At the r2SCAN+rVV10 level, Fd-3m ZnGa2O4(100) on Fm-3m Ir(100) (remark: this method missed its lab check) shows an out-of-plane optical permittivity ε_∞,⊥ of the film of 3.89.
At the r2SCAN+rVV10 level, P42/mnm MgF2(110) on Fm-3m VN(100) (remark: this method missed its lab check) shows an out-of-plane optical permittivity ε_∞,⊥ of the film of 1.96.
At the r2SCAN+rVV10 level, P-1 HfZrO4(001) on Im-3m Ta(100) (remark: this method missed its lab check) shows an out-of-plane optical permittivity ε_∞,⊥ of the film of 4.52.